Simulation summary

| crystal | space group | system | theory | remark | result |
|---|---|---|---|---|---|
| YAsS4 | P-1 | - | r2SCAN+rVV10 | - | elastic tensor component C44 7.2 GPa; elastic tensor component C55 11.4 GPa; elastic tensor component C66 16.2 GPa; elastic tensor component C14 3.9 GPa; elastic tensor component C15 -6.0 GPa; elastic tensor component C16 -13.7 GPa |
| rhombohedral In₂S₃ | R3̄c | hole transport | HSE06+SOC | - | S (600 K, doping 1e+18 cm⁻³) 729 μV/K; S (600 K, doping 1e+19 cm⁻³) 531 μV/K; S (600 K, doping 1e+20 cm⁻³) 335 μV/K; S (600 K, doping 1e+21 cm⁻³) 161 μV/K |
| monoclinic WCuLi₄O₆ | C2 | - | r2SCAN meta-GGA | - | effective electron mass in the a direction 7.7 m_e; electron mass parallel to the b-axis 8.6 m_e |
| triclinic C₇H₃ClN₂O₂ | P1̄ | biaxial ε∥ = +1.5%, (001) plane | r2SCAN+rVV10 | - | hole eff. mass (directional harmonic avg.) 3.037 m_e; energy difference ΔE with respect to the unstrained lattice 0.276 meV per atom; average in-plane normal stress (+ tensile, − compressive) 0.247 GPa |
| orthorhombic CuPt₄Ti₃ | Pmma | - | r2SCAN meta-GGA | - | Ti 3d partial density of states at the Fermi level per eV per Ti atom 0.71; Pt 5d partial density of states at the Fermi level per eV per Pt atom 0.15; Cu 3d partial density of states at the Fermi level per eV per Cu atom 0.090 |
| AlInN₂(100) [wurtzite (11-20)] on CaSnF₆(011̄2) | - | - | r2SCAN+rVV10 | - | interface separation energy 2.28 J m-2; shortest nearest-neighbour distance across the interface 1.75 angstrom; interfacial dipole -0.44 eV |
| Sc4B | R-3m | - | r2SCAN meta-GGA | - | formation energy -0.3 eV per atom |
| V₀.₃₇₅Ti₀.₆₂₅O₂ | Pmma | disordered solid solution | HSE06 hybrid DFT | The cell didn't keep the structure that is given, since the atoms of one kind of site moved 0.10 Å together, so its values are those of a distorted form | computed bandgap 2.2 eV |
| anorthite (Al₂CaSi₂O₈) | P1̄ | hydrogen interstitial (Hᵢ), in the growth environment that most promotes this defect | r2SCAN with HSE06 band edges | - | formation energy at the VBM for charge state +1 -2.41 eV; formation energy at the VBM for charge state -1 6.79 eV |
| trigonal Co₈Nb₃Zr | P3m1 | - | r2SCAN meta-GGA | - | slope of ln(magnetic moment) vs. ln(volume) 1.36; bulk modulus of elasticity 191 GPa |
| tetragonal NbO₅As | P4/n | arsenic vacancy (V_As) | HSE06 hybrid DFT | - | (-3/-5) thermodynamic transition level above the valence band edge 3.25 eV; (-3/-5) thermodynamic transition level below the conduction band edge 1.59 eV |
| monoclinic NbLuSe₄ | C2/c | - | LDA (VWN) | - | density of states within about 0.4 eV of the Fermi energy 0.155 states/eV per atom |
| bismuth stannate (110) on tin telluride (110) | - | - | r2SCAN+rVV10 | - | interface separation energy 0.45 J m-2; shortest nearest-neighbour distance across the interface 2.18 angstrom |
| trigonal Ga₂InPd₂La | P3̄m1 | - | r2SCAN meta-GGA | - | average volume of lanthanum atoms by Bader partitioning 23.6 Å3; average volume of palladium atoms by Bader partitioning 21.4 Å3; average volume of indium atoms by Bader partitioning 17.3 Å3; average volume of gallium atoms by Bader partitioning 18.9 Å3 |
| Sr2MgSO6 | Fm-3m | - | HSE06@PBE | - | computed smallest direct gap 4.215 eV |
| tetragonal AgLa₅S₈ | I4̄ | - | r2SCAN meta-GGA | signs depend on the cell's orientation | second-harmonic generation coefficient d14 6.53 pm/V; second-harmonic generation coefficient d31 0.17 pm/V |
| triclinic WRbF₆ | P1̄ | - | r2SCAN+U | - | site-averaged W spin moment (incl. induced contributions) 1 Bohr magnetons |
| Sr₂SnS₄(100) on Sb₂Te₂Se(0001) | - | - | r2SCAN+rVV10 | - | interface separation energy 0.27 J m-2; shortest nearest-neighbour distance across the interface 3.26 angstrom; interfacial dipole -0.23 eV |
| gunningite (ZnSO₄·H₂O) | - | hole transport | HSE06+SOC | - | S (900 K, doping 1e+18 cm⁻³) 812 μV/K; S (900 K, doping 1e+19 cm⁻³) 614 μV/K; S (900 K, doping 1e+20 cm⁻³) 416 μV/K; S (900 K, doping 1e+21 cm⁻³) 226 μV/K |
| orthorhombic InAuZrMg | Pmmm | - | r2SCAN meta-GGA | - | reflectivity for light of wavelength 450 nm 39 %; reflectivity for light of wavelength 550 nm 44 %; reflectivity for light of wavelength 633 nm 48 %; reflectivity for light of wavelength 650 nm 49 % |
| R3c BiAlO3(11-20) on Fm-3m PbSe(110) | - | - | r2SCAN+rVV10 | - | shortest nearest-neighbour distance across the interface 2.41 angstrom |
| rhombohedral Cu₃NdS₃ | R3̄ | - | HSE06 hybrid DFT | 4f levels left out | computed direct band gap 2.37 eV; computed band gap in the presence of spin-orbit coupling 1.98 eV |
| orthorhombic Ir₅Ru₃ | Cmmm | - | r2SCAN meta-GGA | - | ε2 at 0.5 eV excluding the intraband (Drude) term 58; ε2 at 0.75 eV excluding the intraband (Drude) term 51; ε2 at 1 eV excluding the intraband (Drude) term 52; ε2 at 1.25 eV excluding the intraband (Drude) term 45; ε2 at 1.5 eV excluding the intraband (Drude) term 43; ε2 at 2 eV excluding the intraband (Drude) term 41 |
| BaAu3Sn | P4/nmm | - | r2SCAN meta-GGA | - | optical absorption per unit volume of a small spherical particle in water between 400 and 700 nm 24 μm²/μm³; optical absorption per unit volume of a small spherical particle in water between 700 and 1350 nm 6.7 μm²/μm³ |